Formula	Symmetry	Case	experiment	Method	Remark	Result
amorphous Si₀.₉₃B₀.₀₇O₁.₁₃N₀.₅₆	-	-	-	r2SCAN with HSE06's shift	a learned potential made the glass	calculated Tauc gap 4.944 eV; refractive index at 633 nm 1.646
Ge₂As₂Se₅	P3̄m1	-	-	r2SCAN + spin-orbit coupling	The undoped crystal's own electrons and holes change the coefficient by 10 μV/K or more up to 10¹⁹ per cm³ at 600 K and up to 10¹⁹ at 900 K, and the second set's often at heavier doping and lower temperature too. Those values hang on the gap, and on giving electrons and holes the same relaxation time. r2SCAN usually makes a gap too narrow. HSE06 gives these bands a gap of 0.70 eV	undoped conductivity over relaxation time (300 K) 0.00029 ×10¹⁸ per Ω m s; undoped conductivity over relaxation time (600 K) 0.12 ×10¹⁸ per Ω m s; undoped conductivity over relaxation time (900 K) 1.1 ×10¹⁸ per Ω m s
Sr₂O(O₃)	Cmcm	-	SrO2 (I4/mmm): formation enthalpy = -633.4 kJ/mol, or -2.188 eV/atom (298 K)	r²SCAN	-	formation energy -1.9 eV per atom
SrPtAl	P213	-	-	r²SCAN	-	volume 25 Å³ per atom
Na₂HgSnI₆	R3	-	-	r2SCAN+rVV10	-	electrons per atom (filled shells, Hg 5d) 10; band centre from the valence band top (filled shells, Hg 5d) -6.80 eV; electrons per atom (filled shells, Sn 5s) 1.9; band centre from the valence band top (filled shells, Sn 5s) -5.04 eV; electrons per atom (filled shells, Sn 5p) 1.7; electrons per atom (filled shells, I 5p) 5.5
C₉H₁₀BF₃N₃P	P2₁	-	-	r2SCAN+rVV10	-	mean Bader charge (C) -0.05 e; mean Bader charge (H) 0.09 e; mean Bader charge (B) 2.42 e; mean Bader charge (P) 1.50 e; mean Bader charge (N) -0.59 e; mean Bader charge (F) -0.86 e
Cd (0001) coating on CoSi (110)	-	-	-	r2SCAN+rVV10	-	work of separation 1.41 J/m²; work of adhesion (at most twice the metal's surface energy) 0.92 J/m²; contact angle 0 degrees; spacing 2.05 Å
c-In₂O₃	-	Zr_{In}–Si_{In} complex	-	r²SCAN	-	binding energy (positive if they attract) (Si_In(+1) + Zr_In(+1) → Si_In–Zr_In(+2)) -0.11 eV
SnGeSSe₃	P2₁/m	two-dimensional crystal, 2 layers	-	LDA	-	cleavage energy 0.2 J/m²
Ba₄Pd₂CuZn	P6̄m2	-	-	r2SCAN+rVV10	-	energy above hull 4 meV/atom; cohesive energy 3.32 eV/atom; density 5.08 g/cm³
Ta2Mo	C2/m	(100) surface, 12.0 Å film	-	EAM (force field)	-	surface energy 2.4 J/m²
KTl₃F₆	P2₁/c	-	-	r²SCAN	-	mean Bader charge (K) 0.89 e; mean Bader charge (Tl) 1.22 e; mean Bader charge (F) -0.76 e